Compound, Symmetry, Method, Remark, Result
Li2HgPuCl8, P2/m, r2SCAN+rVV10, -, cell volume V (12 atoms) 290.9 Å³
C15 EuIr₂, -, PBEsol, -, cell volume V 430.3 Å³; number of formula units Z 8
Mg₄RhAg₃, P4/mmm, r²SCAN, -, cell volume V (Z = 1) 137.0 Å³
HfZrPdP, P2₁/m, PW91, -, cell volume V (8 atoms) 145.0 Å³
Ti₂V₂N, P4/mmm, PET-OMAD-S (machine-learned potential), -, cell volume V 64.29 Å³; number of formula units Z 1; volume per atom 12.86 Å³
InAl₂N₃, Cmc2₁, PBEsol, -, cell volume V 286.0 Å³; number of atoms in the cell 24
CsTaO3, Pm-3m, PBEsol, -, cell volume V (5 atoms) 68.78 Å³
ScPd₈, I4/mmm, r2SCAN+rVV10, -, cell volume V 270.7 Å³; number of formula units Z 2; volume per atom 15.04 Å³
YSc₂N₃, P2₁/m, SevenNet-l3i5 (machine-learned potential), -, cell volume V 151.9 Å³; number of formula units Z 2; volume per atom 12.66 Å³
TiAgAl2, P-6m2, PET-OMAD-S (machine-learned potential), -, cell volume V (Z = 1) 64.11 Å³
MgHf₃ZrN₅, Cm, MACE-MPA-0 (machine-learned potential), -, cell volume V (Z = 2) 229.9 Å³; volume per atom 11.50 Å³
IrO₂, P4₂/mnm, PBEsol, -, cell volume V 63.06 Å³; number of atoms in the cell 6
TiNi₄Zn₂Ge, P4/mmm, r²SCAN, -, cell volume V (8 atoms) 96.70 Å³
LuGaO₃, R32, PET-MAD-S 1.6 (machine-learned potential), -, "cell volume V (hexagonal axes, Z = 6) 346.9 Å³; volume per atom 11.56 Å³"
Lu₃PtNi₃Cd₈, Fm3̄m, PBE, -, cell volume V 2344 Å³; number of formula units Z 8
K₂SiO₃, P2₁/c, BLYP, it relaxed far from the starting structure, cell volume V (Z = 12) 1322 Å³; volume per atom 18.36 Å³
LiTiO₂, Fddd, r2SCAN+U, -, cell volume V (32 atoms) 291.8 Å³; volume per atom 9.120 Å³
ZrPtSe₂Te₂, Pm, r2SCAN+D3(BJ), -, cell volume V 153.4 Å³; number of formula units Z 1; volume per atom 25.57 Å³
ZrNi₂Sb₂, I4/mmm, r²SCAN, -, cell volume V 182.1 Å³; number of formula units Z 2
CaCoSi, P4/nmm, r2SCAN+rVV10, -, cell volume V 108.1 Å³; number of atoms in the cell 6; volume per atom 18.01 Å³
HfGeN₂O, Cc, PBEsol, -, cell volume V 340.3 Å³; number of atoms in the cell 20
Pb₂HfGeN₄, Cm, OFR2, -, cell volume V (16 atoms) 258.2 Å³
CaCrCoC2, I-4m2, LDA, -, cell volume V 116.3 Å³; number of atoms in the cell 10
CaFeO₃, Imma, r2SCAN+U, -, cell volume V (Z = 4) 214.4 Å³
BC8 Sn, -, GFN1-xTB (tight binding), -, cell volume V (16 atoms) 479.3 Å³
RhPtO₄, Cmmm, vdW-DF, -, cell volume V (12 atoms) 136.3 Å³
Hg₃PbS₂Se₂, Cmm2, HSE06, doubtful: it relaxed to a cell whose proportions differ from the given one's by over 8%, cell volume V 474.6 Å³; number of atoms in the cell 16
Ba4AgBi3O12, Im-3m, r²SCAN, -, cell volume V 633.2 Å³; number of atoms in the cell 40
Ti₂AgGa, Fm3̄m, rMS-RPBEl, -, cell volume V (Z = 4) 263.9 Å³
Sc₂SiGe, Amm2, PBEsol, -, cell volume V 144.7 Å³; number of formula units Z 2
ScRhCuSi, F4̄3m, PET-OMAD-S (machine-learned potential), -, cell volume V 223.2 Å³; number of atoms in the cell 16; volume per atom 13.95 Å³
Ba2SrCr6O15, C2, PBE+U, -, cell volume V 603.4 Å³; number of formula units Z 2